Computed values

Crystal; Symmetry; Functional; Result
intermetallic Hf3CoPd2Al3; P-62m, no. 189; r2SCAN meta-GGA; "energy above hull 31 meV/atom; cohesive energy 5.42 eV/atom; states at Fermi level 0.65 per eV per atom; unenhanced Sommerfeld coefficient 13.68 mJ/(mol K²); density 9.86 g/cm³; formation energy with spin-orbit coupling -0.663 eV/atom"
Ho8Rh5C12 (holmium rhodium carbide); C2/m, no. 12; r2SCAN meta-GGA; "energy above hull 11 meV/atom; states at Fermi level 0.19 per eV per atom; unenhanced Sommerfeld coefficient 11.2 mJ/(mol K²); density 9.21 g/cm³"